Task: estimate the r2SCAN + spin-orbit coupling result for holes in NaBeSb in P63/mmc (remark: The undoped crystal's own electrons and holes change the coefficient by 10 μV/K or more up to 10¹⁸ per cm³ at 900 K, and the second set's often at heavier doping and lower temperature too. Those values hang on the gap, and on giving electrons and holes the same relaxation time. r2SCAN usually makes a gap too narrow. HSE06 gives these bands a gap of 1.27 eV).
Answer: Seebeck coefficient at 300 K and a carrier concentration of 1e+18 cm⁻³ 417 μV K⁻¹, Seebeck coefficient at 300 K and a carrier concentration of 1e+19 cm⁻³ 227 μV K⁻¹, Seebeck coefficient at 300 K and a carrier concentration of 1e+20 cm⁻³ 85 μV K⁻¹ and Seebeck coefficient at 300 K and a carrier concentration of 1e+21 cm⁻³ 28 μV K⁻¹

Task: estimate the HSE06 + spin-orbit coupling result for electrons in CaC6 in R-3m.
Answer: Seebeck coefficient at 300 K and a carrier concentration of 1e+18 cm⁻³ -2 μV K⁻¹, Seebeck coefficient at 300 K and a carrier concentration of 1e+19 cm⁻³ -2 μV K⁻¹, Seebeck coefficient at 300 K and a carrier concentration of 1e+20 cm⁻³ -2 μV K⁻¹ and Seebeck coefficient at 300 K and a carrier concentration of 1e+21 cm⁻³ -1 μV K⁻¹

Task: estimate the HSE06 + spin-orbit coupling result for electrons in Cu1 O3 P1 in R-3.
Answer: Seebeck coefficient at 300 K and a carrier concentration of 1e+18 cm⁻³ -475 μV K⁻¹, Seebeck coefficient at 300 K and a carrier concentration of 1e+19 cm⁻³ -280 μV K⁻¹, Seebeck coefficient at 300 K and a carrier concentration of 1e+20 cm⁻³ -110 μV K⁻¹ and Seebeck coefficient at 300 K and a carrier concentration of 1e+21 cm⁻³ -24 μV K⁻¹

Q: What does r2SCAN + spin-orbit coupling give for holes in Si2(CN2)N2 in Aea2?
A: The Seebeck coefficient at 300 K and a carrier concentration of 1e+18 cm⁻³ is 714 μV K⁻¹, the Seebeck coefficient at 300 K and a carrier concentration of 1e+19 cm⁻³ is 516 μV K⁻¹, the Seebeck coefficient at 300 K and a carrier concentration of 1e+20 cm⁻³ is 322 μV K⁻¹ and the Seebeck coefficient at 300 K and a carrier concentration of 1e+21 cm⁻³ is 151 μV K⁻¹.

Task: estimate the r2SCAN + spin-orbit coupling result for holes in Ba5Zn2(BO3)4F2 in C2/c (remark: The holes are so heavy that they may hop rather than move in bands, which the calculation assumes).
Answer: Seebeck coefficient at 300 K and a carrier concentration of 1e+18 cm⁻³ 714 μV K⁻¹, Seebeck coefficient at 300 K and a carrier concentration of 1e+19 cm⁻³ 515 μV K⁻¹, Seebeck coefficient at 300 K and a carrier concentration of 1e+20 cm⁻³ 317 μV K⁻¹ and Seebeck coefficient at 300 K and a carrier concentration of 1e+21 cm⁻³ 114 μV K⁻¹

Q: What does r2SCAN + spin-orbit coupling give for holes in S3 Sn1 Zr1 in Pnma (remark: The undoped crystal's own electrons and holes change the coefficient by 10 μV/K or more up to 10¹⁸ per cm³ at 900 K, and the second set's often at heavier doping and lower temperature too. Those values hang on the gap, and on giving electrons and holes the same relaxation time. r2SCAN usually makes a gap too narrow. HSE06 gives these bands a gap of 1.52 eV)?
A: The Seebeck coefficient at 300 K and a carrier concentration of 1e+18 cm⁻³ is 511 μV K⁻¹, the Seebeck coefficient at 300 K and a carrier concentration of 1e+19 cm⁻³ is 315 μV K⁻¹, the Seebeck coefficient at 300 K and a carrier concentration of 1e+20 cm⁻³ is 136 μV K⁻¹ and the Seebeck coefficient at 300 K and a carrier concentration of 1e+21 cm⁻³ is 29 μV K⁻¹.

Task: estimate the HSE06 + spin-orbit coupling result for holes in hexagonal Y2O2S in P-3m1.
Answer: Seebeck coefficient at 300 K and a carrier concentration of 1e+18 cm⁻³ 583 μV K⁻¹, Seebeck coefficient at 300 K and a carrier concentration of 1e+19 cm⁻³ 387 μV K⁻¹, Seebeck coefficient at 300 K and a carrier concentration of 1e+20 cm⁻³ 206 μV K⁻¹ and Seebeck coefficient at 300 K and a carrier concentration of 1e+21 cm⁻³ 67 μV K⁻¹

Task: estimate the HSE06 + spin-orbit coupling result for electrons in Ge1 Te1 Zr1 in P4/nmm.
Answer: Seebeck coefficient at 300 K and a carrier concentration of 1e+21 cm⁻³ 2 μV K⁻¹

Task: estimate the HSE06 + spin-orbit coupling result for holes in C6H4AgN5 in P-1.
Answer: Seebeck coefficient at 300 K and a carrier concentration of 1e+18 cm⁻³ 688 μV K⁻¹, Seebeck coefficient at 300 K and a carrier concentration of 1e+19 cm⁻³ 490 μV K⁻¹, Seebeck coefficient at 300 K and a carrier concentration of 1e+20 cm⁻³ 293 μV K⁻¹ and Seebeck coefficient at 300 K and a carrier concentration of 1e+21 cm⁻³ 112 μV K⁻¹

Task: estimate the r2SCAN + spin-orbit coupling result for electrons in SrBiSbO6 in P-31c.
Answer: Seebeck coefficient at 300 K and a carrier concentration of 1e+18 cm⁻³ -402 μV K⁻¹, Seebeck coefficient at 300 K and a carrier concentration of 1e+19 cm⁻³ -211 μV K⁻¹ and Seebeck coefficient at 300 K and a carrier concentration of 1e+20 cm⁻³ -73 μV K⁻¹

Task: estimate the r2SCAN + spin-orbit coupling result for electrons in Ba2TbSbO6 in Fm-3m.
Answer: Seebeck coefficient at 300 K and a carrier concentration of 1e+18 cm⁻³ -376 μV K⁻¹, Seebeck coefficient at 300 K and a carrier concentration of 1e+19 cm⁻³ -189 μV K⁻¹, Seebeck coefficient at 300 K and a carrier concentration of 1e+20 cm⁻³ -68 μV K⁻¹ and Seebeck coefficient at 300 K and a carrier concentration of 1e+21 cm⁻³ -37 μV K⁻¹

Task: estimate the r2SCAN + spin-orbit coupling result for electrons in Ge1 N2 Sr2 in Cmce (remark: The undoped crystal's own electrons and holes change the coefficient by 10 μV/K or more up to 10²⁰ per cm³ at 300 K, up to 10²⁰ at 600 K and up to 10²⁰ at 900 K, and the second set's often at heavier doping and lower temperature too. Those values hang on the overlap, and on giving electrons and holes the same relaxation time. r2SCAN can close a real gap. HSE06 gives these bands a gap of 0.01 eV).
Answer: Seebeck coefficient at 300 K and a carrier concentration of 1e+18 cm⁻³ -11 μV K⁻¹, Seebeck coefficient at 300 K and a carrier concentration of 1e+19 cm⁻³ -22 μV K⁻¹, Seebeck coefficient at 300 K and a carrier concentration of 1e+20 cm⁻³ -80 μV K⁻¹ and Seebeck coefficient at 300 K and a carrier concentration of 1e+21 cm⁻³ -21 μV K⁻¹

Q: What does r2SCAN + spin-orbit coupling give for holes in As1 La1 Pd1 in P6_3/mmc (remark: The undoped crystal's own electrons and holes change the coefficient by 10 μV/K or more up to 10²⁰ per cm³ at 300 K, up to 10²⁰ at 600 K and up to 10²⁰ at 900 K, and the second set's often at heavier doping and lower temperature too. Those values, of which some even have their sign reversed, hang on the overlap, and on giving electrons and holes the same relaxation time. r2SCAN can close a real gap. HSE06 gives these bands no gap)?
A: The Seebeck coefficient at 300 K and a carrier concentration of 1e+18 cm⁻³ is -8 μV K⁻¹, the Seebeck coefficient at 300 K and a carrier concentration of 1e+20 cm⁻³ is 2 μV K⁻¹ and the Seebeck coefficient at 300 K and a carrier concentration of 1e+21 cm⁻³ is 14 μV K⁻¹.

Q: What does HSE06 + spin-orbit coupling give for electrons in Sr3CaSe4 in Cmmm?
A: The Seebeck coefficient at 300 K and a carrier concentration of 1e+18 cm⁻³ is -488 μV K⁻¹, the Seebeck coefficient at 300 K and a carrier concentration of 1e+19 cm⁻³ is -293 μV K⁻¹, the Seebeck coefficient at 300 K and a carrier concentration of 1e+20 cm⁻³ is -119 μV K⁻¹ and the Seebeck coefficient at 300 K and a carrier concentration of 1e+21 cm⁻³ is -29 μV K⁻¹.

Q: What does r2SCAN + spin-orbit coupling give for holes in B1 Ge1 La1 O5 in P3_1?
A: The Seebeck coefficient at 300 K and a carrier concentration of 1e+18 cm⁻³ is 722 μV K⁻¹, the Seebeck coefficient at 300 K and a carrier concentration of 1e+19 cm⁻³ is 523 μV K⁻¹, the Seebeck coefficient at 300 K and a carrier concentration of 1e+20 cm⁻³ is 323 μV K⁻¹ and the Seebeck coefficient at 300 K and a carrier concentration of 1e+21 cm⁻³ is 112 μV K⁻¹.

Q: What does HSE06 + spin-orbit coupling give for electrons in Pb2O3 in P21/c?
A: The Seebeck coefficient at 300 K and a carrier concentration of 1e+18 cm⁻³ is -597 μV K⁻¹, the Seebeck coefficient at 300 K and a carrier concentration of 1e+19 cm⁻³ is -399 μV K⁻¹, the Seebeck coefficient at 300 K and a carrier concentration of 1e+20 cm⁻³ is -207 μV K⁻¹ and the Seebeck coefficient at 300 K and a carrier concentration of 1e+21 cm⁻³ is -51 μV K⁻¹.

Task: estimate the HSE06 + spin-orbit coupling result for electrons in Be1 F4 Sr1 in P2_1/c.
Answer: Seebeck coefficient at 300 K and a carrier concentration of 1e+18 cm⁻³ -414 μV K⁻¹, Seebeck coefficient at 300 K and a carrier concentration of 1e+19 cm⁻³ -222 μV K⁻¹ and Seebeck coefficient at 300 K and a carrier concentration of 1e+20 cm⁻³ -73 μV K⁻¹

Task: estimate the HSE06 + spin-orbit coupling result for holes in Pt2 S1 Se1 in P-4m2.
Answer: Seebeck coefficient at 300 K and a carrier concentration of 1e+18 cm⁻³ 542 μV K⁻¹, Seebeck coefficient at 300 K and a carrier concentration of 1e+19 cm⁻³ 352 μV K⁻¹, Seebeck coefficient at 300 K and a carrier concentration of 1e+20 cm⁻³ 209 μV K⁻¹ and Seebeck coefficient at 300 K and a carrier concentration of 1e+21 cm⁻³ 100 μV K⁻¹

Q: What does HSE06 + spin-orbit coupling give for electrons in foordite SnNb2O6?
A: The Seebeck coefficient at 300 K and a carrier concentration of 1e+18 cm⁻³ is -683 μV K⁻¹, the Seebeck coefficient at 300 K and a carrier concentration of 1e+19 cm⁻³ is -485 μV K⁻¹, the Seebeck coefficient at 300 K and a carrier concentration of 1e+20 cm⁻³ is -290 μV K⁻¹ and the Seebeck coefficient at 300 K and a carrier concentration of 1e+21 cm⁻³ is -112 μV K⁻¹.

Q: What does HSE06 + spin-orbit coupling give for holes in hexagonal CaAl2O4?
A: The Seebeck coefficient at 300 K and a carrier concentration of 1e+18 cm⁻³ is 640 μV K⁻¹, the Seebeck coefficient at 300 K and a carrier concentration of 1e+19 cm⁻³ is 442 μV K⁻¹, the Seebeck coefficient at 300 K and a carrier concentration of 1e+20 cm⁻³ is 248 μV K⁻¹ and the Seebeck coefficient at 300 K and a carrier concentration of 1e+21 cm⁻³ is 77 μV K⁻¹.

Q: What does HSE06 + spin-orbit coupling give for holes in antiperovskite Ca3BiN?
A: The Seebeck coefficient at 300 K and a carrier concentration of 1e+18 cm⁻³ is 311 μV K⁻¹, the Seebeck coefficient at 300 K and a carrier concentration of 1e+19 cm⁻³ is 136 μV K⁻¹ and the Seebeck coefficient at 300 K and a carrier concentration of 1e+20 cm⁻³ is 41 μV K⁻¹.

Task: estimate the r2SCAN + spin-orbit coupling result for electrons in Bi3 O2 S3 in I4/mmm (remark: The undoped crystal's own electrons and holes change the coefficient by 10 μV/K or more up to 10¹⁹ per cm³ at 300 K, up to 10¹⁹ at 600 K and up to 10²⁰ at 900 K, and the second set's often at heavier doping and lower temperature too. Those values hang on the gap, and on giving electrons and holes the same relaxation time. r2SCAN usually makes a gap too narrow. HSE06 gives these bands a gap of 0.36 eV).
Answer: Seebeck coefficient at 300 K and a carrier concentration of 1e+18 cm⁻³ -190 μV K⁻¹, Seebeck coefficient at 300 K and a carrier concentration of 1e+19 cm⁻³ -202 μV K⁻¹ and Seebeck coefficient at 300 K and a carrier concentration of 1e+20 cm⁻³ -65 μV K⁻¹

Task: estimate the HSE06 + spin-orbit coupling result for electrons in Ag2 Mg2 O6 Te1 in C2/m.
Answer: Seebeck coefficient at 300 K and a carrier concentration of 1e+18 cm⁻³ -408 μV K⁻¹, Seebeck coefficient at 300 K and a carrier concentration of 1e+19 cm⁻³ -217 μV K⁻¹ and Seebeck coefficient at 300 K and a carrier concentration of 1e+20 cm⁻³ -71 μV K⁻¹

Q: What does r2SCAN + spin-orbit coupling give for electrons in As1 O6 V1 Zn1 in P-31c?
A: The Seebeck coefficient at 300 K and a carrier concentration of 1e+18 cm⁻³ is -553 μV K⁻¹, the Seebeck coefficient at 300 K and a carrier concentration of 1e+19 cm⁻³ is -357 μV K⁻¹, the Seebeck coefficient at 300 K and a carrier concentration of 1e+20 cm⁻³ is -178 μV K⁻¹ and the Seebeck coefficient at 300 K and a carrier concentration of 1e+21 cm⁻³ is -65 μV K⁻¹.

Task: estimate the HSE06 + spin-orbit coupling result for electrons in Mg1 O5 Ti2 in Cmc2_1.
Answer: Seebeck coefficient at 300 K and a carrier concentration of 1e+18 cm⁻³ -673 μV K⁻¹, Seebeck coefficient at 300 K and a carrier concentration of 1e+19 cm⁻³ -474 μV K⁻¹, Seebeck coefficient at 300 K and a carrier concentration of 1e+20 cm⁻³ -278 μV K⁻¹ and Seebeck coefficient at 300 K and a carrier concentration of 1e+21 cm⁻³ -93 μV K⁻¹

Q: What does HSE06 + spin-orbit coupling give for electrons in As1 Ca2 Mg1 P1 in Cmc2_1?
A: The Seebeck coefficient at 300 K and a carrier concentration of 1e+18 cm⁻³ is -410 μV K⁻¹, the Seebeck coefficient at 300 K and a carrier concentration of 1e+19 cm⁻³ is -218 μV K⁻¹, the Seebeck coefficient at 300 K and a carrier concentration of 1e+20 cm⁻³ is -71 μV K⁻¹ and the Seebeck coefficient at 300 K and a carrier concentration of 1e+21 cm⁻³ is -39 μV K⁻¹.

Q: What does HSE06 + spin-orbit coupling give for holes in B1 Se3 Tl3 in P2_1/m?
A: The Seebeck coefficient at 300 K and a carrier concentration of 1e+18 cm⁻³ is 467 μV K⁻¹, the Seebeck coefficient at 300 K and a carrier concentration of 1e+19 cm⁻³ is 271 μV K⁻¹, the Seebeck coefficient at 300 K and a carrier concentration of 1e+20 cm⁻³ is 98 μV K⁻¹ and the Seebeck coefficient at 300 K and a carrier concentration of 1e+21 cm⁻³ is 28 μV K⁻¹.

Task: estimate the r2SCAN + spin-orbit coupling result for electrons in Ge1 O8 P2 Pb1 in C2/c.
Answer: Seebeck coefficient at 300 K and a carrier concentration of 1e+18 cm⁻³ -478 μV K⁻¹, Seebeck coefficient at 300 K and a carrier concentration of 1e+19 cm⁻³ -283 μV K⁻¹, Seebeck coefficient at 300 K and a carrier concentration of 1e+20 cm⁻³ -113 μV K⁻¹ and Seebeck coefficient at 300 K and a carrier concentration of 1e+21 cm⁻³ -21 μV K⁻¹

Task: estimate the r2SCAN + spin-orbit coupling result for electrons in In1 O3 Ta1 in C2/m.
Answer: Seebeck coefficient at 300 K and a carrier concentration of 1e+18 cm⁻³ -496 μV K⁻¹, Seebeck coefficient at 300 K and a carrier concentration of 1e+19 cm⁻³ -300 μV K⁻¹, Seebeck coefficient at 300 K and a carrier concentration of 1e+20 cm⁻³ -128 μV K⁻¹ and Seebeck coefficient at 300 K and a carrier concentration of 1e+21 cm⁻³ -50 μV K⁻¹

Q: What does HSE06 + spin-orbit coupling give for holes in tetragonal WSi2 in I4/mmm?
A: The Seebeck coefficient at 300 K and a carrier concentration of 1e+18 cm⁻³ is 0 μV K⁻¹, the Seebeck coefficient at 300 K and a carrier concentration of 1e+19 cm⁻³ is 0 μV K⁻¹, the Seebeck coefficient at 300 K and a carrier concentration of 1e+20 cm⁻³ is 0 μV K⁻¹ and the Seebeck coefficient at 300 K and a carrier concentration of 1e+21 cm⁻³ is 1 μV K⁻¹.

Task: estimate the HSE06 + spin-orbit coupling result for electrons in ZnC4N2H4I2 in P2_1/m.
Answer: Seebeck coefficient at 300 K and a carrier concentration of 1e+18 cm⁻³ -670 μV K⁻¹, Seebeck coefficient at 300 K and a carrier concentration of 1e+19 cm⁻³ -472 μV K⁻¹, Seebeck coefficient at 300 K and a carrier concentration of 1e+20 cm⁻³ -276 μV K⁻¹ and Seebeck coefficient at 300 K and a carrier concentration of 1e+21 cm⁻³ -96 μV K⁻¹

Task: estimate the r2SCAN + spin-orbit coupling result for electrons in BaHf(AsO4)2 in C2/m.
Answer: Seebeck coefficient at 300 K and a carrier concentration of 1e+18 cm⁻³ -544 μV K⁻¹, Seebeck coefficient at 300 K and a carrier concentration of 1e+19 cm⁻³ -351 μV K⁻¹, Seebeck coefficient at 300 K and a carrier concentration of 1e+20 cm⁻³ -175 μV K⁻¹ and Seebeck coefficient at 300 K and a carrier concentration of 1e+21 cm⁻³ -39 μV K⁻¹